First-principles data

Within r2SCAN, YPd2Al3 intermetallic [P6/mmm, hexagonal] is found to have a cell volume V (6 atoms) of 104.7 Å³ and a volume per atom of 17.44 Å³.

InAl3Te4 [P63mc] was studied in r2SCAN+rVV10, where its cell volume V (16 atoms) equals 517.0 Å³ and its volume per atom equals 32.31 Å³.

SbAs3O4F4 [P1] was studied in SevenNet-l3i5+D3(BJ) (machine-learned potential), where its cell volume V (12 atoms) equals 204.9 Å³.

Au2TiAl intermetallic [Fm-3m, cubic] was studied in r2SCAN, where its cell volume V (16 atoms) equals 263.5 Å³ and its volume per atom equals 16.47 Å³.

Within r2SCAN+rVV10, NaIn3P2Te2 [P-4m2] is found to have a cell volume V (Z = 1) of 247.5 Å³.

Within MACE-MPA-0+D3(BJ) (machine-learned potential), KSmPdO3 [C2/m] is found to have a cell volume V of 369.5 Å³ and a number of formula units Z of 4.

GeSi2O6 [C222] was studied in PBE, where its cell volume V (Z = 2) equals 268.2 Å³ and its volume per atom equals 14.90 Å³.

Within r2SCAN+rVV10, BP [R3m, rhombohedral] is found to have a cell volume V (hexagonal axes) of 98.71 Å³ and a number of formula units Z of 3.

Li2MgGeTe4 [I-4] was studied in r2SCAN+rVV10, where its cell volume V equals 494.6 Å³ and its number of formula units Z equals 2.

Within r2SCAN, ScZr4Cu [P4/mmm] is found to have a cell volume V of 129.0 Å³, a number of atoms in the cell of 6 and a volume per atom of 21.50 Å³.

ScNi intermetallic [Pm-3m, cubic] was studied in r2SCAN, where its cell volume V equals 31.14 Å³ and its number of atoms in the cell equals 2.

Within r2SCAN, GdAsS [Pnma] is found to have a cell volume V (12 atoms) of 256.3 Å³ and a volume per atom of 21.36 Å³.

Within SevenNet-l3i5 (machine-learned potential), Pu [Fddd] is found to have a cell volume V of 140.7 Å³ and a number of atoms in the cell of 8.

V3In2Sn5 intermetallic [Cmce, orthorhombic] was studied in r2SCAN, where its cell volume V equals 1825 Å³, its number of formula units Z equals 8 and its volume per atom equals 22.81 Å³.

Ni3Zn intermetallic [Pm-3m, cubic] was studied in r2SCAN, where its cell volume V equals 44.08 Å³, its number of formula units Z equals 1 and its volume per atom equals 11.02 Å³.

InSnS2 (indium tin sulfide) [P4/mmm, tetragonal] was studied in r2SCAN+rVV10, where its cell volume V equals 92.64 Å³ and its number of atoms in the cell equals 4.

Ga5InAl2As7Sb [Pm, monoclinic] was studied in MACE-MPA-0+D3(BJ) (machine-learned potential), where its cell volume V equals 386.7 Å³ and its number of atoms in the cell equals 16.

Within r2SCAN+rVV10, AlCuSiSe4 [I-4, tetragonal] is found to have a cell volume V (14 atoms) of 319.3 Å³.

ZnGeB2O6 [R-3, rhombohedral] was studied in r2SCAN, where its cell volume V (hexagonal axes, 30 atoms) equals 262.2 Å³ and its volume per atom equals 8.740 Å³.

TaCuGa intermetallic [I4/mmm, tetragonal] was studied in r2SCAN, where its cell volume V (12 atoms) equals 175.4 Å³.

Ca7Si3N2 [P2/m, monoclinic] was studied in r2SCAN, where its cell volume V equals 265.1 Å³, its number of formula units Z equals 1 and its volume per atom equals 22.09 Å³.

Within r2SCAN+rVV10, Cu2B2Se3S [C2, monoclinic] is found to have a cell volume V (16 atoms) of 255.7 Å³ and a volume per atom of 15.98 Å³.

AlGaP2 (aluminum gallium phosphide) [P-4m2, tetragonal] was studied in PET-OMAD-S (machine-learned potential), where its cell volume V equals 81.18 Å³ and its number of formula units Z equals 1.

Within HSE03, MnCo2Pt9 intermetallic [P4/mmm, tetragonal] is found to have a cell volume V (Z = 1) of 177.4 Å³.

In4Cu2SbPTe4 [C222, orthorhombic] was studied in r2SCAN, where its cell volume V (Z = 2) equals 726.9 Å³ and its volume per atom equals 30.29 Å³.

Within MS-PBEl, Ba2SnSTe2Se [Immm] is found to have a cell volume V of 486.7 Å³, a number of formula units Z of 2 and a volume per atom of 34.76 Å³.

Within HISS, CuZn [Pmmn] (remark: doubtful: it relaxed to a cell whose proportions differ from the given one's by over 8%) is found to have a cell volume V (Z = 2) of 51.97 Å³.

MgHgS2 (magnesium mercury sulfide) [R-3m, rhombohedral] was studied in LDA, where its cell volume V (hexagonal axes, 12 atoms) equals 279.0 Å³ and its volume per atom equals 23.25 Å³.

LiCrSe2 (lithium chromium selenide) [Fd-3m, cubic] was studied in r2SCAN, where its cell volume V equals 1180 Å³ and its number of formula units Z equals 16.

Within rVV10, RuC4O4 [Ibam, orthorhombic] is found to have a cell volume V (Z = 4) of 557.9 Å³.

Within optB86b-vdW, rock-salt RbH is found to have a cell volume V (Z = 4) of 209.8 Å³.

Sr2NiNbO6 (strontium nickel niobium oxide) [I4/m, tetragonal] was studied in r2SCAN+U, where its cell volume V (20 atoms) equals 241.2 Å³.